ZrS2 (space group R-3m, #166), conduction electrons | r2SCAN + SOC (remark: The undoped crystal's own electrons and holes change the coefficient by 10 μV/K or more up to 10¹⁸ per cm³ at 900 K, and the second set's often at heavier doping and lower temperature too. Those values hang on the gap, and on giving electrons and holes the same relaxation time. r2SCAN usually makes a gap too narrow. HSE06 gives these bands a gap of 1.62 eV) | absolute Seebeck coefficient S(T = 300 K) at doping level N = 1e+18 cm⁻³: -567 μV/K | absolute Seebeck coefficient S(T = 300 K) at doping level N = 1e+19 cm⁻³: -370 μV/K | absolute Seebeck coefficient S(T = 300 K) at doping level N = 1e+20 cm⁻³: -184 μV/K | absolute Seebeck coefficient S(T = 300 K) at doping level N = 1e+21 cm⁻³: -53 μV/K
BaAs2F8 (space group C2/m), holes | r2SCAN + SOC | absolute Seebeck coefficient S(T = 300 K) at doping level N = 1e+18 cm⁻³: 708 μV/K | absolute Seebeck coefficient S(T = 300 K) at doping level N = 1e+19 cm⁻³: 510 μV/K | absolute Seebeck coefficient S(T = 300 K) at doping level N = 1e+20 cm⁻³: 314 μV/K | absolute Seebeck coefficient S(T = 300 K) at doping level N = 1e+21 cm⁻³: 132 μV/K
arsenopyrite-type RuSbS, conduction electrons | r2SCAN + SOC (remark: The undoped crystal's own electrons and holes change the coefficient by 10 μV/K or more up to 10¹⁹ per cm³ at 900 K, and the second set's often at heavier doping and lower temperature too. Those values hang on the gap, and on giving electrons and holes the same relaxation time. r2SCAN usually makes a gap too narrow. HSE06 gives these bands a gap of 1.49 eV) | absolute Seebeck coefficient S(T = 300 K) at doping level N = 1e+18 cm⁻³: -594 μV/K | absolute Seebeck coefficient S(T = 300 K) at doping level N = 1e+19 cm⁻³: -398 μV/K | absolute Seebeck coefficient S(T = 300 K) at doping level N = 1e+20 cm⁻³: -218 μV/K | absolute Seebeck coefficient S(T = 300 K) at doping level N = 1e+21 cm⁻³: -119 μV/K
ZnSnAs2 (space group P-4m2, #115), conduction electrons | HSE06 + SOC | absolute Seebeck coefficient S(T = 300 K) at doping level N = 1e+18 cm⁻³: -169 μV/K | absolute Seebeck coefficient S(T = 300 K) at doping level N = 1e+19 cm⁻³: -108 μV/K | absolute Seebeck coefficient S(T = 300 K) at doping level N = 1e+20 cm⁻³: -41 μV/K
CaSnS2 (space group P2_1/m, #11), holes | r2SCAN + SOC (remark: The undoped crystal's own electrons and holes change the coefficient by 10 μV/K or more up to 10¹⁸ per cm³ at 900 K, and the second set's often at heavier doping and lower temperature too. Those values hang on the gap, and on giving electrons and holes the same relaxation time. r2SCAN usually makes a gap too narrow. HSE06 gives these bands a gap of 0.81 eV) | absolute Seebeck coefficient S(T = 300 K) at doping level N = 1e+18 cm⁻³: 370 μV/K | absolute Seebeck coefficient S(T = 300 K) at doping level N = 1e+19 cm⁻³: 174 μV/K | absolute Seebeck coefficient S(T = 300 K) at doping level N = 1e+20 cm⁻³: 29 μV/K
Hg2As3Br (space group C2/c), holes | HSE06 + SOC | absolute Seebeck coefficient S(T = 300 K) at doping level N = 1e+18 cm⁻³: 523 μV/K | absolute Seebeck coefficient S(T = 300 K) at doping level N = 1e+19 cm⁻³: 326 μV/K | absolute Seebeck coefficient S(T = 300 K) at doping level N = 1e+20 cm⁻³: 147 μV/K | absolute Seebeck coefficient S(T = 300 K) at doping level N = 1e+21 cm⁻³: 73 μV/K
Bi2In2Se5 (space group P-3m1, #164), holes | r2SCAN + SOC (remark: The undoped crystal's own electrons and holes change the coefficient by 10 μV/K or more up to 10²⁰ per cm³ at 300 K, up to 10²¹ at 600 K and up to 10²¹ at 900 K, and the second set's often at heavier doping and lower temperature too. Those values, of which some even have their sign reversed, hang on the overlap, and on giving electrons and holes the same relaxation time. r2SCAN can close a real gap. HSE06 gives these bands no gap) | absolute Seebeck coefficient S(T = 300 K) at doping level N = 1e+18 cm⁻³: 6 μV/K | absolute Seebeck coefficient S(T = 300 K) at doping level N = 1e+20 cm⁻³: 11 μV/K | absolute Seebeck coefficient S(T = 300 K) at doping level N = 1e+21 cm⁻³: 19 μV/K
Li4Ba3Sb4 (space group Immm), electrons | r2SCAN + SOC (remark: The undoped crystal's own electrons and holes change the coefficient by 10 μV/K or more up to 10²⁰ per cm³ at 300 K, up to 10²⁰ at 600 K and up to 10²⁰ at 900 K, and the second set's often at heavier doping and lower temperature too. Those values, of which some even have their sign reversed, hang on the overlap, and on giving electrons and holes the same relaxation time. r2SCAN can close a real gap. HSE06 gives these bands a gap of 0.02 eV) | absolute Seebeck coefficient S(T = 300 K) at doping level N = 1e+18 cm⁻³: 2 μV/K | absolute Seebeck coefficient S(T = 300 K) at doping level N = 1e+19 cm⁻³: -2 μV/K | absolute Seebeck coefficient S(T = 300 K) at doping level N = 1e+20 cm⁻³: -31 μV/K | absolute Seebeck coefficient S(T = 300 K) at doping level N = 1e+21 cm⁻³: -11 μV/K
BaInAsO (space group Pmc2_1, #26), holes | r2SCAN + SOC (remark: The undoped crystal's own electrons and holes change the coefficient by 10 μV/K or more up to 10¹⁸ per cm³ at 600 K and up to 10¹⁹ at 900 K, and the second set's often at heavier doping and lower temperature too. Those values hang on the gap, and on giving electrons and holes the same relaxation time. r2SCAN usually makes a gap too narrow. HSE06 gives these bands a gap of 1.08 eV) | absolute Seebeck coefficient S(T = 300 K) at doping level N = 1e+18 cm⁻³: 509 μV/K | absolute Seebeck coefficient S(T = 300 K) at doping level N = 1e+19 cm⁻³: 314 μV/K | absolute Seebeck coefficient S(T = 300 K) at doping level N = 1e+20 cm⁻³: 141 μV/K | absolute Seebeck coefficient S(T = 300 K) at doping level N = 1e+21 cm⁻³: 30 μV/K
Ag3GeF7 (space group Cm, #8), holes | r2SCAN + SOC (remark: The undoped crystal's own electrons and holes change the coefficient by 10 μV/K or more up to 10¹⁹ per cm³ at 900 K, and the second set's often at heavier doping and lower temperature too. Those values hang on the gap, and on giving electrons and holes the same relaxation time. r2SCAN usually makes a gap too narrow. HSE06 gives these bands a gap of 2.51 eV; The holes are so heavy that they may hop rather than move in bands, which the calculation assumes) | absolute Seebeck coefficient S(T = 300 K) at doping level N = 1e+18 cm⁻³: 744 μV/K | absolute Seebeck coefficient S(T = 300 K) at doping level N = 1e+19 cm⁻³: 545 μV/K | absolute Seebeck coefficient S(T = 300 K) at doping level N = 1e+20 cm⁻³: 349 μV/K | absolute Seebeck coefficient S(T = 300 K) at doping level N = 1e+21 cm⁻³: 161 μV/K
SrSnSiS4 (space group P21/m), electrons | r2SCAN + SOC | absolute Seebeck coefficient S(T = 300 K) at doping level N = 1e+18 cm⁻³: -586 μV/K | absolute Seebeck coefficient S(T = 300 K) at doping level N = 1e+19 cm⁻³: -388 μV/K | absolute Seebeck coefficient S(T = 300 K) at doping level N = 1e+20 cm⁻³: -193 μV/K | absolute Seebeck coefficient S(T = 300 K) at doping level N = 1e+21 cm⁻³: -31 μV/K
FeAsP (space group P2_1/c, #14), conduction electrons | r2SCAN + SOC (remark: The undoped crystal's own electrons and holes change the coefficient by 10 μV/K or more up to 10¹⁹ per cm³ at 600 K and up to 10²⁰ at 900 K, and the second set's often at heavier doping and lower temperature too. Those values hang on the gap, and on giving electrons and holes the same relaxation time. r2SCAN usually makes a gap too narrow) | absolute Seebeck coefficient S(T = 300 K) at doping level N = 1e+18 cm⁻³: -606 μV/K | absolute Seebeck coefficient S(T = 300 K) at doping level N = 1e+19 cm⁻³: -408 μV/K | absolute Seebeck coefficient S(T = 300 K) at doping level N = 1e+20 cm⁻³: -218 μV/K | absolute Seebeck coefficient S(T = 300 K) at doping level N = 1e+21 cm⁻³: -78 μV/K
SbS (space group P-3m1, #164), holes | HSE06 + SOC | absolute Seebeck coefficient S(T = 300 K) at doping level N = 1e+18 cm⁻³: -71 μV/K | absolute Seebeck coefficient S(T = 300 K) at doping level N = 1e+19 cm⁻³: -29 μV/K | absolute Seebeck coefficient S(T = 300 K) at doping level N = 1e+20 cm⁻³: 84 μV/K | absolute Seebeck coefficient S(T = 300 K) at doping level N = 1e+21 cm⁻³: 11 μV/K
elpasolite Cs2NaScF6 (space group Fm-3m), holes | HSE06 + SOC (remark: The holes are so heavy that they may hop rather than move in bands, which the calculation assumes) | absolute Seebeck coefficient S(T = 300 K) at doping level N = 1e+18 cm⁻³: 796 μV/K | absolute Seebeck coefficient S(T = 300 K) at doping level N = 1e+19 cm⁻³: 598 μV/K | absolute Seebeck coefficient S(T = 300 K) at doping level N = 1e+20 cm⁻³: 399 μV/K | absolute Seebeck coefficient S(T = 300 K) at doping level N = 1e+21 cm⁻³: 201 μV/K
AuSeO3 (space group P-1, #2), holes | r2SCAN + SOC (remark: The undoped crystal's own electrons and holes change the coefficient by 10 μV/K or more up to 10¹⁸ per cm³ at 900 K, and the second set's often at heavier doping and lower temperature too. Those values hang on the gap, and on giving electrons and holes the same relaxation time. r2SCAN usually makes a gap too narrow. HSE06 gives these bands a gap of 2.17 eV) | absolute Seebeck coefficient S(T = 300 K) at doping level N = 1e+18 cm⁻³: 698 μV/K | absolute Seebeck coefficient S(T = 300 K) at doping level N = 1e+19 cm⁻³: 500 μV/K | absolute Seebeck coefficient S(T = 300 K) at doping level N = 1e+20 cm⁻³: 303 μV/K | absolute Seebeck coefficient S(T = 300 K) at doping level N = 1e+21 cm⁻³: 125 μV/K
Ba3Sc2F12 (space group P4/mbm, #127), holes | HSE06 + SOC (remark: The holes are so heavy that they may hop rather than move in bands, which the calculation assumes) | absolute Seebeck coefficient S(T = 300 K) at doping level N = 1e+18 cm⁻³: 694 μV/K | absolute Seebeck coefficient S(T = 300 K) at doping level N = 1e+19 cm⁻³: 496 μV/K | absolute Seebeck coefficient S(T = 300 K) at doping level N = 1e+20 cm⁻³: 302 μV/K | absolute Seebeck coefficient S(T = 300 K) at doping level N = 1e+21 cm⁻³: 132 μV/K